{"formula": "ordered ScAs0.75P0.25", "sg": "Cmmm", "xc": "DFT (r2SCAN)", "Sc–P nearest-neighbor distance [Å]": 2.69, "Sc–As nearest-neighbor distance [Å]": 2.72}
{"formula": "SrMg2Ga", "sg": "Cmcm", "xc": "DFT (r2SCAN)", "Mg–Ga nearest-neighbor distance [Å]": 2.85, "Sr–Ga nearest-neighbor distance [Å]": 3.29}